First-principles data

| Formula | Space group | Case | Functional | Remark | Static dielectric constant |
|---|---|---|---|---|---|
| CoCl₂·2H₂O | #12 | - | r²SCAN+U+rVV10 and HSE06 | has imaginary modes | 7.6 |
| Cs₂TeCl₄I₂ | #139 | P = 4.5 GPa | r2SCAN meta-GGA | - | 8.1 |
| Cs₂PaF₇ | #15 | - | r2SCAN meta-GGA | - | 10.9 |
| SrGa₄O₇ | #15 | - | r²SCAN0 | - | 8.7 |
| ordered ZnTe₀.₂₅Se₀.₇₅ | #160 | - | r²SCAN and r²SCAN+rVV10 | - | 9.8 |
| BiGaCr2S6 | P21/m | - | r²SCAN and PBEsol+U | - | 17.4 |
| Sr2LaRhO6 | P21/c | - | PBEsol+U | - | 30.8 |
| HgGa₂S₂Se₂ | #5 | sheared by +3% between the [100] and [010] axes | r2SCAN meta-GGA | - | 12.0 |
| MnScO₃ | #14 | - | r²SCAN+U and HSE06 | - | 24.7 |
| ZrSe₃ | #11 | - | r²SCAN and r²SCAN+rVV10 | - | 12.5 |
| Cs3MnF7 | P4/mbm | - | r²SCAN+U and HSE06 | - | 7.9 |
| MgCaO₂ | #160 | P = 4 GPa | AM05 | - | 6.7 |